Simulation summary

LDA run on orthorhombic ZrMnAl intermetallic (space group Imma, #74), compare: structure finished: LDA equilibrium volume = 14.90 Å3/atom, energy of formation ΔEf (DFT-LDA) = -0.314 eV atom⁻¹, maximum atomic moment m_max within the LDA = 0.00 Bohr magnetons